First-principles data

| compound | space group | method | result |
|---|---|---|---|
| face-centered cubic cobalt metal | - | AM05 | conventional cell volume 41.25 Å³; number of atoms in the cell 4; volume per atom 10.31 Å³ |
| MoHfLi2O6 | R3, rhombohedral | PET-OMAD-S (machine-learned potential) | unit cell volume (hexagonal axes) 316.0 Å³; number of formula units Z 3 |
| MoCaB4 | P6/mmm, hexagonal | WC | cell volume V (6 atoms) 59.17 Å³; volume per atom 9.861 Å³ |
| GaAgTa | P4/nmm, tetragonal | PBEsol | cell volume V (6 atoms) 100.3 Å³ |
| VZrTe8 | P422, tetragonal | PBE | conventional cell volume 314.9 Å³; number of atoms in the cell 10 |
| Ca3Li4Si2N6 | C2/c, monoclinic | r2SCAN | unit cell volume (Z = 4) 664.8 Å³ |
| AlPd2Pt | Fmmm, orthorhombic | MACE-MPA-0 (machine-learned potential) | unit-cell volume (32 atoms) 483.9 Å³; volume per atom 15.12 Å³ |
| Zn3CdS3Te | Cm, monoclinic | PET-OMat-S (machine-learned potential) | cell volume (16 atoms) 383.1 Å³ |